Simulation summary

## orthorhombic iron disulfide, ε_[010] = +2.4%, uniaxial
PBEsol results
remark: doubtful
direction-averaged hole mass mh (harmonic mean): 0.894 m0

## monoclinic C₁₈H₁₀I₂N₂ [P2₁/c]
r²SCAN+D3(BJ) results
direction-averaged hole mass mh (harmonic mean): 2.565 m0

## monoclinic GeH₃BCl₅NSi [P2₁/m], external pressure of 1 GPa
GLLB-SC results
direction-averaged hole mass mh (harmonic mean): 2.830 m0

## rhombohedral Gd₃GaO₆ [R3]
PBEsol results
remark: doubtful
direction-averaged hole mass mh (harmonic mean): 3.942 m0